DFT results

We ran r²SCAN on Ca10Pt7Ge3 (calcium platinum germanide) [P63/mcm] and found that its Fermi-level DOS including spin-orbit effects is 0.22 per eV per atom.
When RbFeCrTe3 (rubidium iron chromium telluride) [P21/m] is calculated with r²SCAN+rVV10, the Fermi-level DOS including spin-orbit effects is 0.18 per eV per atom.
We ran r²SCAN on NiPtGe2 (nickel platinum germanide) [Pmn21] and found that its Fermi-level DOS including spin-orbit effects is 0.30 per eV per atom.
We ran r²SCAN on intermetallic CaY3Pt8 [P3m1] and found that its Fermi-level DOS including spin-orbit effects is 0.57 per eV per atom and its cohesive energy including spin-orbit coupling is 5.69 eV per atom.
When LiTa4O8 (lithium tantalum oxide) [Cm] is calculated with r²SCAN, the Fermi-level DOS including spin-orbit effects is 0.14 per eV per atom and the cohesive energy including spin-orbit coupling is 7.01 eV per atom.
When Au8Sb [I4/mmm] is calculated with r²SCAN, the Fermi-level DOS including spin-orbit effects is 0.30 per eV per atom.
When intermetallic YTiIr2Ga [I-4m2] is calculated with r²SCAN, the Fermi-level DOS including spin-orbit effects is 0.59 per eV per atom.
We ran r²SCAN on Ba2IrPdGa6 [R-3m] and found that its Fermi-level DOS including spin-orbit effects is 0.51 per eV per atom.
We ran r²SCAN on U5Ge4 (uranium germanide) [P63/mcm] and found that its Fermi-level DOS including spin-orbit effects is 1.14 per eV per atom.
When NbV5W6 [Immm] is calculated with r²SCAN, the Fermi-level DOS including spin-orbit effects is 0.81 per eV per atom and the cohesive energy including spin-orbit coupling is 6.30 eV per atom.
When intermetallic Ba2Au3 [Cmcm] is calculated with r²SCAN, the Fermi-level DOS including spin-orbit effects is 0.53 per eV per atom.
We ran r²SCAN on intermetallic Rh2Ir2Cu [P-3m1] and found that its Fermi-level DOS including spin-orbit effects is 1.38 per eV per atom and its cohesive energy including spin-orbit coupling is 5.39 eV per atom.